Computed values

With r2SCAN+U, we obtain for Ba2SmMoO6 (C2/m) (remark: 4f moments left out) a total magnetic moment of 0.00 μB/formula unit.

With r2SCAN, we obtain for Zr6AlGe (P2_1/m, no. 11) a net magnetic moment per f.u. of 0.00 μ_B.

With LDA, we obtain for NiRhF6 (R-3, no. 148) a total magnetic moment of 1.20 μB/formula unit.

With r2SCAN+rVV10, we obtain for HfP2S6 (P42/m) a total magnetic moment of 0.00 μB per formula unit.

Calculations on scheelite erbium orthovanadate with r2SCAN (remark: 4f moments left out) yield a total magnetic moment of 0.00 μB per formula unit.

Calculations on VIrSb (Pbca, no. 61) with PBE yield a total magnetic moment per formula unit of 0.00 μB.

Calculations on La5PdSe4 (I4/mmm, no. 139) with r2SCAN+rVV10 yield a total magnetic moment of 0.00 μB per formula unit.

Calculations on Nb3As2Te2 (R-3m) with optB86b-vdW yield a magnetic moment of 0.00 μB per formula unit.

Calculations on CaIrO3 (Cmcm) with r2SCAN (remark: other calculations of this phase find no net moment) yield a net moment per formula unit of 1.00 μB.

Calculations on Ba2CdSbP (Cmc2_1, no. 36) with r2SCAN+rVV10 yield a net magnetic moment of 0.00 μB/formula unit.

With r2SCAN+D4, we obtain for HgCH3Cl (P2_1/m, no. 11) a total spin moment per formula unit of 0.00 μB.

With LDA, we obtain for Pt3Ni2Ag (P4/mmm, no. 123) a net magnetic moment of 1.52 μB per formula unit.